DFT results

PBEsol+DMFT predicts that Ni₂C (nickel carbide) (I4/mcm) has an electronic heat capacity coefficient γ of 2.160 mJ/(mol K²).